Simulation summary

When Mn substituting for Li (Mn_Li) in ordered LiTa0.125Nb0.875O3 (space group R3, no. 146) (lattice site 3a (0 0 0.5), growth environment most favourable for its incorporation) is calculated with r2SCAN with HSE06 band edges (remark: further charges may be stable), the E_f(q = +6, EF = E_VBM) is -10.79 eV, the E_f(q = +5, EF = E_VBM) is -10.74 eV, the E_f(q = +4, EF = E_VBM) is -10.18 eV, the E_f(q = +3, EF = E_VBM) is -9.62 eV, the E_f(q = +2, EF = E_VBM) is -6.82 eV and the E_f(q = +1, EF = E_VBM) is -3.85 eV. When Sc substituting for Mg (Sc_Mg) in Mg3Rb4H10 (space group Cmce, no. 64) (Wyckoff position 8f (0, 0.12, 0.84), chemical potentials set by the host's decomposition products) is calculated with r2SCAN with HSE06 band edges, the E_f(q = +1, EF = E_VBM) is -1.56 eV, the E_f(q = 0, EF = E_VBM) is 1.30 eV, the E_f(q = -1, EF = E_VBM) is 5.49 eV and the E_f(q = -2, EF = E_VBM) is 10.39 eV. We ran r2SCAN+rVV10 with HSE06 band edges on K substituting for Ba (K_Ba) in Ba2GeTe2Se2 (space group P2_1/m, no. 11) (2e position (0.23, 0.25, 0.56), grown under conditions most conducive to this defect) (remark: further charges may be stable) and found that its E_f(q = -1, EF = E_VBM) is 0.74 eV. We ran r2SCAN with HSE06 band edges on Zn vacancy in AgZnVO4 (space group I-4) (in equilibrium with the phases into which the crystal would decompose) (remark: further charges may be stable) and found that its E_f(q = -1, EF = E_VBM) is 3.77 eV and its E_f(q = -2, EF = E_VBM) is 5.81 eV. When Sn vacancy in ZnSn2O5 (space group Cmcm) (in the growth that favours it most) is calculated with r2SCAN with HSE06 band edges (remark: further charges may be stable), the E_f(q = +2, EF = E_VBM) is 4.83 eV, the E_f(q = +1, EF = E_VBM) is 5.20 eV, the E_f(q = 0, EF = E_VBM) is 5.85 eV, the E_f(q = -1, EF = E_VBM) is 7.77 eV, the E_f(q = -2, EF = E_VBM) is 9.72 eV and the E_f(q = -3, EF = E_VBM) is 11.72 eV. We ran r2SCAN+rVV10 with HSE06 band edges on a Cd-on-Se antisite (Cd_Se) in ordered Mg0.5Cd0.5Se (space group R3m, no. 160) (lattice site 3a (0 0 0.88), growth environment most favourable for its incorporation) and found that its E_f(q = +4, EF = E_VBM) is 0.01 eV, its E_f(q = +3, EF = E_VBM) is -0.17 eV, its E_f(q = +2, EF = E_VBM) is -0.25 eV, its E_f(q = +1, EF = E_VBM) is 1.17 eV, its E_f(q = 0, EF = E_VBM) is 2.66 eV and its E_f(q = -1, EF = E_VBM) is 5.15 eV. We ran r2SCAN with HSE06 band edges on F substituting for Se (F_Se) in Cu2SiSeS2 (space group Imm2, no. 44) (at the allowed chemical potentials that minimize its formation energy) and found that its E_f(q = +1, EF = E_VBM) is 1.18 eV, its E_f(q = 0, EF = E_VBM) is 2.07 eV and its E_f(q = -1, EF = E_VBM) is 2.35 eV. When P substituting for S (P_S) in SrS3 (space group Aea2, no. 41) (lattice site 4a (0 0 0.46), growth environment most favourable for its incorporation) is calculated with r2SCAN+rVV10 with HSE06 band edges, the E_f(q = +1, EF = E_VBM) is 1.70 eV, the E_f(q = 0, EF = E_VBM) is 1.84 eV and the E_f(q = -1, EF = E_VBM) is 2.83 eV.